Simulation summary

MgZn4SSe4 (space group R3m), at 4.5 GPa; DFT-PBEsol; static dielectric constant 8.9
Ba3Hf2O7 (space group I4/mmm); DFT-r2SCAN; static dielectric constant 30.1
cesium bismuth bromide CsBi₂Br₇ (space group P-1, #2); r2SCAN and r2SCAN+rVV10; static dielectric constant 11.4
LiAlSi2O6·H2O (space group P1); DFT-r2SCAN; static dielectric constant 4.8
cesium actinium sulfide CsAcS₂ (space group P6₃/mmc, #194); DFT-r2SCAN; static dielectric constant 11.0
Ge1 O7 Sc2 Si1 (space group Cm, #8), -2.25% equibiaxial strain in (001), other strain components zero; DFT-r2SCAN; static dielectric constant 10.6
Ca2LaTaO6 (space group R-3); DFT-PBEsol; static dielectric constant 29.0 [observed: Ca(La0.5Ta0.5)O3 (alloy, perovskite, P21/c): static permittivity 23 (ceramic, microwave frequency)]
zinc indium chromium sulfide Zn₂InCr₃S₈ (space group R-3m, #166); r2SCAN and HSE06; static dielectric constant 10.9
ordered BaTe₀.₇₅Se₀.₂₅ (space group Cmmm, #65); r2SCAN and r2SCAN+rVV10; static dielectric constant 11.7
bismuth vanadium oxide BiVO₄ (space group C2, #5); DFT-r2SCAN; static dielectric constant 17.3 [observed: BiVO4 (monoclinic scheelite): static permittivity 68 (ceramic, at microwave frequency)]
rubidium sodium platinum carbide RbNaPtC₂ (space group P3m1, #156); DFT-PBEsol (remark: doubtful); static dielectric constant 17.6
Ge1 O3 Sr1 (space group Pm-3m, #221); DFT (LDA); static dielectric constant 21.1 [observed: static permittivity 100 (perovskite, approximate, powdered compact, capacitance at 100 kHz, decompressed high-pressure phase, far-IR reflectivity and capacitance)]
Ca1 Cl1 Cu1 O3 Sm1 (space group P4/nmm, #129); r2SCAN and HSE06; static dielectric constant 14.1
Sn3Pb5O12 (space group P1), +1% biaxial strain in the (001) plane; DFT-PBEsol (remark: doubtful); static dielectric constant 28.3
NaLaCoWO6 (space group P21); r2SCAN+U and HSE06; static dielectric constant 20.2
Mg1 Mo1 O6 Ra1 Sr1 (space group F-43m, #216); DFT-r2SCAN (remark: doubtful: two programs disagree under PBEsol); static dielectric constant 30.3